First-principles data

Q: What does r2SCAN+rVV10 shifted to the HSE06 gap give for 2H-CrS2 (#194)?
A: The calculated absorption onset relative to the band gap is 0.13 eV, the threshold energy for direct absorption of 10 per micrometer is 1.10 eV, the linear absorption coefficient (direct transitions, 589 nm) is 15 per μm and the ideal solar cell efficiency η (thickness L = 0.5 μm, direct absorption) is 27.3 %.

Task: estimate the r2SCAN+rVV10 with HSE06 band edges result for Ag on Cd's site in Ag2CdSnS4 (I-42m).
Answer: unpaired-electron count n_unp at a net charge of 0 1 and unpaired-electron count n_unp at a net charge of -1 0.00

Task: estimate the DFT-r2SCAN result for InPd2Mg8 (#12).
Answer: absorption cross section per unit volume of a small sphere in water from 400 to 700 nm 12 μm²/μm³ and absorption cross section per unit volume of a small sphere in water from 700 to 1350 nm 3.0 μm²/μm³

Q: What does PBE+D3 give for In5RhCe (#123)?
A: The magnetic moment per atom is 0.1 μB per atom.

Task: estimate the r2SCAN+rVV10 result for BiCa4SbS (#63).
Answer: effective mass of holes in the b direction 0.19 mₑ, hole effective mass along the c axis 0.80 mₑ and mh* (∥ a) 0.81 mₑ

Q: What does r2SCAN+rVV10 give for Sr2P4O12·6H2O (#2)?
A: The shear modulus μ is 23 GPa and the E is 59 GPa.

Q: What does DFT-PBEsol give for SiO2 (#40) (remark: doubtful: two programs disagree under PBEsol)?
A: The mean linear thermal expansivity at 300 K is 18.61 ×10⁻⁶ K⁻¹.
Experimentally, SiO2 (amorphous, fused silica) has a linear thermal expansion coefficient of 0.54 10⁻⁶/K (fibre).

Q: What does r2SCAN shifted to the HSE06 gap + spin-orbit coupling give for Pb2Cs3Cl4F3 (#44)?
A: The static index of refraction (electronic only) is 1.77, the electronic contribution to the dielectric constant is 3.14, the index of refraction n for 589 nm light is 1.83, the long-wavelength Δn is 0.170, the 589 nm birefringence is 0.224 and the Abbe no. is 15.

Task: estimate the DFT-r2SCAN result for a (100)-oriented Cd5S2Se3 surface (#5) (18.9 Å thick film).
Answer: surface ionization potential 6.0 eV

Q: What does DFT-HSE06 give for Sc4IrCu3 (P4/mmm) (remark: without LO-TO splitting)?
A: The highest-frequency Γ mode without LO–TO splitting is 299 cm-1.

Task: estimate the DFT-r2SCAN result for PtZr2Hf (#123).
Answer: mean Bader charge on zirconium atoms 0.97 e and mean Bader charge on platinum atoms -1.81 e

Q: What does PET-OMat-S (machine-learned potential) give for SnIn (#123) (1:1 superlattice)?
A: The Voigt–Reuss–Hill shear modulus is 12.77 GPa, the E_VRH is 34.79 GPa, the Voigt-Reuss-Hill Poisson ratio ν_VRH is 0.362, the aggregate compressional wave velocity VP is 2.909 km/s, the speed of sound (shear waves, polycrystal) is 1.353 km/s and the θD^el is 149.8 K.

Task: estimate the r2SCAN+rVV10 shifted to the HSE06 gap result for RbAuSe2S (C2/c).
Answer: static index of refraction (electronic only) 2.55, electronic contribution to the dielectric constant 6.48, index of refraction n for 589 nm light 2.93, long-wavelength Δn 0.484, 589 nm birefringence 0.733 and threshold energy for direct absorption of 1 per micrometer 2.31 eV

Q: What does DFT-r2SCAN give for Ca2AgGa12 (P4/nbm)?
A: The formation energy per atom is -0.3 eV per atom.

Task: estimate the HSEsol result for CuV2S4 (#44) (under 10 GPa pressure).
Answer: density of states within about 0.2 eV of the Fermi energy 0.419 states/eV per atom

Task: estimate the DSH result for Sr2Bi2S5 (C2/m).
Answer: calculated band-gap energy 2.3 eV